Simulation summary

## ZnAl$_2$As$_2$Te (space group No. 20)
DFT (r2SCAN) results
crystal density: 4.45 g/cm³
energy relative to competing phases: 52 meV per atom
atomization energy per atom: 3.33 eV/atom

## tetragonal LiBO$_2$, Zn$_{Li}$
hybrid DFT (HSE06) results
remark: further charges may be stable
trap level E$_t$ − E$_v$ (-/+): 7.01 eV
trap depth E$_c$ − E$_t$ (-/+): 2.20 eV

## C$_{38}$H$_{38}$O$_4$ (space group No. 2)
DFT (r2SCAN) results
r2SCAN E$_g$ w/o SOC: 3.21 eV

## Zr$_4$FePd (space group No. 124)
r2SCAN + SOC results
Zr orbital moment for magnetization along the a axis: -0.003 μ_B
m$_{orb}$(Zr) for M ∥ b: -0.004 μ_B
m$_{orb}$(Fe) for M ∥ b: 0.039 μ_B

## CuAu-ordered InGaP2 (space group P-4m2), C on P's site, in the growth that favours it most
r2SCAN with HSE06 band edges results
formation energy ΔE$_f$ with the Fermi level at the center of the bandgap: 1.96 eV

## Ba$_2$Al$_2$Se$_5$ (space group No. 61)
DFT (r2SCAN) results
ΔH$_f$: -1.72 eV/atom

## La$_3$AgZn (space group No. 63)
DFT (r2SCAN) results
V$_{zz}$(Ag): -0.93 ×10²¹ V/m²
asymmetry parameter η of the Ag EFG tensor: 0.26
V$_{zz}$(Zn): -0.50 ×10²¹ V/m²
asymmetry parameter η of the Zn EFG tensor: 0.13
Zn NQCC (absolute value): 1.46 MHz
max. NQR freq. (Zn): 0.437 MHz

## KLaTi$_2$O$_6$ (space group No. 44), P$_{O}$ (site 2 of 3), 1-in-24 replacement
DFT (r2SCAN) results
cell spin magnetic moment: 1 μ_B
maximum atom-resolved spin moment: 0.472 μ_B

## Li$_5$NBr$_2$ (space group No. 71), (011) facet, top layer LiBr, then Li
DFT (r2SCAN) results
specific surface energy: 0.32 J m⁻²

## BaScCo4P4 (space group P4/mmm)
DFT (r2SCAN) results
ħω_p: 3.61 eV
v$_F$,rms: 4.21 ×10⁵ m/s
electrical resistivity times electron MFP: 16.7 ×10⁻¹⁶ Ω m²
lowest free-carrier plasma energy: 2.14 eV
largest intraband plasma frequency: 4.15 eV
figure of merit ρλ along the optimal transport axis: 12.8 ×10⁻¹⁶ Ω m²

## P6$_4$22 TaSi$_2$ (0001) on top of P$\bar{4}$m2 AlInAs$_2$ (100) [zincblende (110)]
r2SCAN+rVV10 results
remark: this method failed a lab check: work of separation
work of interfacial separation: 1.57 J m⁻²

## Os (0001)/Zr-terminated CaZrO$_3$ (010) (orthorhombic perovskite type) interface
r2SCAN+rVV10 with HSE06 band edges results
electron barrier height: 2.51 eV

## Sr$_2$AgCuS$_2$F$_2$ (space group No. 115)
rSCAN results
hole effective mass m$_h$* harmonically averaged over directions: 1.059 m_0

## Co$_3$Fe$_4$(PO$_4$)$_6$ (space group No. 2)
r2SCAN+U results
energy above hull (E$_{hull}$): 0.0 meV per atom
crystal density: 3.93 g/cm³

## Na2NiVF7 (space group Imma)
r2SCAN+U results
bulk modulus B$_0$: 65 GPa

## GeS on ZrSeS
r2SCAN+rVV10 with HSE06 band edges results
conduction band offset ΔE$_c$ (positive if lower in ZrSeS): 1.63 eV